First-principles data

## Pd1 Pt1 Te10 (space group P1̄)
LDA results
remark: doubtful: it includes the strain energy of another functional's geometry
ΔE_f: -0.14 eV per atom

## Br2 I1 La2 N1 (space group C2/m)
r2SCAN+rVV10 results
ΔE_f: -2.07 eV per atom

## Cs3 Se6 Tb2 Y1 (space group C2/m)
r2SCAN+rVV10 results
ΔE_f: -2.04 eV per atom

## Ba2Ni4In3Ga (space group P-4m2)
PBEsol results
ΔE_f: -0.19 eV per atom

## Al6 Hf1 Ta1 (space group P4/mmm)
r2SCAN results
ΔE_f: -0.40 eV per atom

## Ga4 In4 S17 Zn5 (space group I4̄)
r2SCAN+rVV10 results
ΔE_f: -0.83 eV per atom

## SrRu4Bi12 (space group Im-3)
r2SCAN+rVV10 results
ΔE_f: -0.07 eV per atom

## CaMoO3 (space group I4/mcm)
vdW-DF2 results
ΔE_f: -2.73 eV per atom
measured: CaMoO3 (Pnma): formation enthalpy -299.4 kcal/mol, or -2.597 eV/atom (298 K)